DFT results

compound; symmetry; theory; remark; total spin moment [μB per formula unit]
orthorhombic BaIn4Pd; Cmcm, orthorhombic; DFT-r2SCAN; -; 0.00
tetragonal O2Sm2Te; I4/mmm, tetragonal; r2SCAN+rVV10; 4f moments left out; 0.00
monoclinic Na3VO4 (sodium orthovanadate); P2_1/m, monoclinic; DFT-r2SCAN; -; 0.00
orthorhombic FHO9Zn9; Pnma, orthorhombic; HSE06+D3; -; 0.00
tetragonal Co5HfZr4; P4/mmm, tetragonal; DFT-r2SCAN; -; 4.91
orthorhombic InRb3Sn4; Cmcm, orthorhombic; DFT-r2SCAN; -; 0.00
orthorhombic Nd2O5Se2Ti2; Cmmm, orthorhombic; DFT-r2SCAN; 4f moments left out; 0.00
lacunar spinel AlS8V4; F-43m, cubic; DFT-HSE06; -; 5.00
triclinic InMg3O36V16; P1, triclinic; DFT-HSE06; the magnetic order is undecided; 3.00
Fe3Al2Si; P4/mmm; DFT-PBEsol; "doubtful: it relaxed to a cell whose proportions differ from the given one's by over 8%; another spin order may be lower"; 0.90
orthorhombic Br4FeNa; P2_12_12_1, orthorhombic; r2SCAN+rVV10; -; 0.00
cubic As4Ni3Th3; I-43d, cubic; DFT-r2SCAN; -; 0.00
tetragonal F5LiU; I4_1/a, tetragonal; r2SCAN+U; -; 2.00
monoclinic CaAlH5 (calcium aluminum pentahydride); C2/c, monoclinic; DFT-PBE; -; 0.00
rhombohedral La2NiO6V; R-3, rhombohedral; r2SCAN+U; -; 3.0
orthorhombic Ba4CsSn4; Pmmn, orthorhombic; r2SCAN+rVV10; the magnetic order is undecided; 0.6